Au2S3 (space group Fdd2) by at 0 K, r2SCAN+rVV10 -> largest component of the clamped Pockels tensor 5.29 pm/V, maximum clamped electro-optic figure of merit n³r 102.1 pm/V, best-direction ratio of clamped n³r to the dielectric constant along the field 13.59 pm/V